First-principles data

Task: estimate the DFT (r2SCAN) result for ZrNiBi (F-43m).
Answer: ħω_max 24 meV

Q: What does PBEsol with spin–orbit coupling give for Zr6GaBi2 (P-62m)?
A: The ħω_max is 36 meV.

Task: estimate the PBEsol on HSE06 bands with spin–orbit coupling result for hole carriers in cubic ZnTe.
Answer: ħω_max 26 meV

Task: estimate the DFT (r2SCAN) result for YNi2Cu3 (P6/mmm).
Answer: ħω_max 40 meV

Q: What does DFT (r2SCAN) give for ZrTiN$_2$ (P4/mmm)?
A: The ħω_max is 78 meV.

Q: What does DFT (r2SCAN) give for NiPtCuGa (Pmmm)?
A: The ħω_max is 32 meV.

Task: estimate the DFT (r2SCAN) result for NiAs-type RhTe.
Answer: ħω_max 27 meV

Q: What does DFT (r2SCAN) give for Cu3SbSe4 (I-42m)?
A: The ħω_max is 26 meV.

Task: estimate the DFT (r2SCAN) result for YPdAuSi$_2$ (I-4m2).
Answer: ħω_max 58 meV

Q: What does PBEsol on HSE06 bands with spin–orbit coupling give for hole carriers in wurtzite AlN?
A: The ħω_max is 115 meV.

Task: estimate the DFT (r2SCAN) result for Sc3As2 (Pnma).
Answer: ħω_max 35 meV

Task: estimate the DFT (r2SCAN) result for NdRhSi3 (I4mm).
Answer: ħω_max 51 meV

Q: What does PBEsol on HSE06 bands give for holes in β-GaS (P63/mmc)?
A: The ħω_max is 45 meV.

Q: What does PBEsol on HSE06 bands give for free carriers (electrons) in MgZnO$_2$ (Pmc2$_1$)?
A: The ħω_max is 83 meV.

Task: estimate the DFT (r2SCAN) result for VGaAl2 (I4/mmm).
Answer: ħω_max 54 meV

Task: estimate the DFT (r2SCAN) result for Pd$_3$In$_7$ (Im-3m).
Answer: ħω_max 25 meV